YbKCs2Br6 (#225)
functional: hybrid DFT (HSE06)
sizes of the largest moments within atomic spheres (Yb): 0.98 μB

VScZnO4 (#12)
functional: hybrid DFT (HSE06)
sizes of the largest moments within atomic spheres (V): 1.52 μB

Ta2CrO5N (#31)
functional: hybrid DFT (HSE06)
sizes of the largest moments within atomic spheres (Cr): 2.48 μB

CoSrO3 (#166)
functional: hybrid DFT (HSE06)
sizes of the largest moments within atomic spheres (Co): 2.62 μB
expt.: CoSrO3 (cubic perovskite, Pm-3m): ordered moment = 2.5 μB (single crystal, for Co, high-pressure synthesis)

NiCoCrO4 (P4122)
functional: hybrid DFT (HSE06)
sizes of the largest moments within atomic spheres (Co): 2.88 μB
sizes of the largest moments within atomic spheres (Cr): 2.40 μB
sizes of the largest moments within atomic spheres (Ni): 1.64 μB
sizes of the largest moments within atomic spheres (O): 0.11 μB

CeNa5O5 (#12)
functional: hybrid DFT (HSE06)
sizes of the largest moments within atomic spheres (O): 0.43 μB

MoTaBa2O6 (#225)
functional: hybrid DFT (HSE06)
sizes of the largest moments within atomic spheres (Mo): 1.64 μB

U2NaRb2O7 (#63)
functional: hybrid DFT (HSE06)
sizes of the largest moments within atomic spheres (U): 0.82 μB

CoAgCaF6 (#9)
functional: hybrid DFT (HSE06)
sizes of the largest moments within atomic spheres (Co): 3.20 μB
sizes of the largest moments within atomic spheres (F): 0.11 μB

C20H14CuN10O14S4 (#2)
functional: hybrid DFT (HSE06)
sizes of the largest moments within atomic spheres (Cu): 0.75 μB

RuCaKCl6 (#163)
functional: hybrid DFT (HSE06)
sizes of the largest moments within atomic spheres (Ru): 0.77 μB

Cu2Cs3F7 (#139)
functional: hybrid DFT (HSE06)
sizes of the largest moments within atomic spheres (Cu): 0.83 μB